DFT (PBE) run on monoclinic CeMg4As4 (space group C2/m) finished: conventional cell volume (18 atoms) = 451.8 Å³
r2SCAN meta-GGA run on cubic Ca3NbO4 (space group Pm-3m) finished: unit cell volume = 101.5 Å³, number of formula units Z = 1, volume per atom = 12.69 Å³
r²SCAN+rVV10 run on C8H8O6Zn (space group C2/c) finished: cell volume V = 844.6 Å³, number of formula units Z = 4, volume per atom = 9.180 Å³
HSE06 hybrid DFT run on orthorhombic MgPb2S2Se (space group Immm) finished: unit-cell volume = 292.9 Å³, number of atoms in the cell = 12, volume per atom = 24.41 Å³
DFT-LDA run on tetragonal AuLi2AsTe4 (space group P-42m) finished: volume of the conventional unit cell (8 atoms) = 231.3 Å³
DFT (PBE) run on monoclinic cobalt thiophosphate (space group C2/m) finished: unit-cell volume (Z = 4) = 416.2 Å³
optB86b-vdW run on rhombohedral GaSiS (space group R-3m) finished: unit-cell volume (hexagonal axes) = 389.0 Å³, number of formula units Z = 6, volume per atom = 21.61 Å³
r2SCAN meta-GGA run on rhombohedral In4GaPSb4 (space group R3m) finished: unit-cell volume (hexagonal axes) = 959.7 Å³, number of atoms in the cell = 30